Simulation summary

dielectric-dependent PBE0 predicts that the amorphous Si0.8Al0.2N1.27/4H-SiC interface (remark: a learned potential made the glass) has a calculated forbidden gap width of the dielectric of 4.903 eV.